Computed values

compound; space group; method; volume [Å³ per atom]
RhNi₂Te₄; P1̄, triclinic; r²SCAN; 22
Ni₂Pd₃Ru; P2/m, monoclinic; SevenNet-l3i5 (machine-learned potential); 14